1. monoclinic Al3PuB4O12 [C2]: r²SCAN formation energy per atom -3.02 eV/atom
2. orthorhombic InLa2 [Pnma]: r²SCAN bulk modulus B 36.9 GPa
3. CrIrF6 [R-3], at 300 K: r²SCAN+U upper cut-off frequency enclosing 50% of the integrated spectral thermal conductivity κ(ω) for 100 nm grains 82 cm-1, upper cut-off frequency enclosing 90% of the integrated spectral thermal conductivity κ(ω) for 100 nm grains 200 cm-1
4. hexagonal GaIrLa [P6_3/mmc]: r²SCAN mean atoms-in-molecules (AIM) basin volume for La 21.5 Å³, mean atoms-in-molecules (AIM) basin volume for Ir 28.4 Å³, mean atoms-in-molecules (AIM) basin volume for Ga 17.2 Å³
5. tetragonal V2GdSmO8 [I-4m2], recoil-free γ-ray resonance absorption by gadolinium-155: r²SCAN Gd isomer shift relative to the SmPd3 source 0.61 mm/s, Gd Mössbauer quadrupole coupling constant e²qQ 2.13 mm/s, principal EFG component V_zz at the Gd site 4.83 ×10²¹ V/m², η of the EFG at Gd 0.00
6. monoclinic RuRhCa2O6 [P2_1/c]: r²SCAN principal EFG component V_zz at the Ca site -2.18 ×10²¹ V/m², η of the EFG at Ca 0.12, magnitude of C_Q(Ca) 2.15 MHz, highest Ca NQR frequency 0.460 MHz, principal EFG component V_zz at the Rh site 1.43 ×10²¹ V/m², η of the EFG at Rh 0.91
7. rhombohedral GaIn3Na4S8 [R-3m]: r²SCAN ΔE_hull 43 meV per atom, cohesive energy per atom 3.44 eV/atom, density ρ 3.88 g/cm³
8. orthorhombic AgCsSe4 [P2_12_12_1]: r²SCAN+rVV10 average net Bader charge per Cs atom 0.80 e, average net Bader charge per Ag atom 0.27 e, average net Bader charge per Se atom -0.27 e